Computed values

According to HSE06 (on a learned potential's structures, which DFT didn't relax again where its forces were small, with any size correction from that potential's own relaxations, and in HSE06's lattice), LiNO3 in R-3c has a lowest barrier to long-range interstitial H migration with the HSE06 hybrid functional of 0.266 eV.